DFT results

We ran r2SCAN+U on Ca3Mn2V3O12 (Ia-3d) (remark: has imaginary modes) and found that its most imaginary phonon frequency is -449 cm-1. When CsSnI3 (#62) (geometry optimized at the r²SCAN+rVV10 level) is calculated with LC-ωPBE (remark: it relaxed far from the starting structure), the theoretical least direct gap is 4.70 eV. We ran r2SCAN shifted to the HSE06 gap on K2Ni3S4 (#70) and found that its refractive index at long wavelengths is 2.43, its electronic permittivity is 5.90, its refractive index at 589 nm is 2.69, its birefringence at long wavelengths is 0.135, its birefringence at 589 nm is 0.092 and its onset of direct absorption at 1 per μm is 2.56 eV. We ran r2SCAN+U on NaCd2PuO6 (R3) and found that its site moments (Pu) is 1.30 μB.